* ZrNbGe [Pnma]: r2SCAN meta-GGA average Bader volume per Zr atom 15.6 Å^3, average Bader volume per Nb atom 18.2 Å^3, average Bader volume per Ge atom 21.9 Å^3
* KCmSiSe4 [#4]: r2SCAN+rVV10 average Bader volume per K atom 22.0 Å^3, ⟨V_Bader⟩(Cm) 20.6 Å^3, average Bader volume per Si atom 7.7 Å^3, average Bader volume per Se atom 36.3 Å^3
* BaCeS3 [#62]: r2SCAN+rVV10 average Bader volume per Ba atom 27.6 Å^3, average Bader volume per Ce atom 18.1 Å^3, average Bader volume per S atom 31.8 Å^3
* KIn2AcI6 [#146]: r2SCAN+rVV10 average Bader volume per K atom 22.8 Å^3, average Bader volume per In atom 33.5 Å^3, average Bader volume per Ac atom 27.4 Å^3, average Bader volume per I atom 56.0 Å^3